crystal; space group; theory; result
MgHf3; I4/mmm; r²SCAN; "density of states at the Fermi level with spin-orbit coupling 0.58 per eV per atom; cohesive energy per atom with spin-orbit coupling (SOC) 4.85 eV atom⁻¹"
YHf3Zr2N6; C2/m; r²SCAN; "density of states at the Fermi level with spin-orbit coupling 0.26 per eV per atom; cohesive energy per atom with spin-orbit coupling (SOC) 7.10 eV atom⁻¹"
Ca9Sb3N2; P-3m1; r2SCAN+rVV10; density of states at the Fermi level with spin-orbit coupling 0.20 per eV per atom
UCuP2; I4/mmm; r²SCAN; density of states at the Fermi level with spin-orbit coupling 0.69 per eV per atom
Sr2RhCu3Sb4; P-4m2; r²SCAN; density of states at the Fermi level with spin-orbit coupling 0.36 per eV per atom
Ta3Cr8Al; P3m1; r²SCAN; "density of states at the Fermi level with spin-orbit coupling 0.51 per eV per atom; cohesive energy per atom with spin-orbit coupling (SOC) 4.43 eV atom⁻¹"
La6GeTe5; C2/m; r2SCAN+rVV10; density of states at the Fermi level with spin-orbit coupling 0.52 per eV per atom
V3Ni4Pt; I4/mmm; r²SCAN; "density of states at the Fermi level with spin-orbit coupling 0.90 per eV per atom; cohesive energy per atom with spin-orbit coupling (SOC) 4.91 eV atom⁻¹"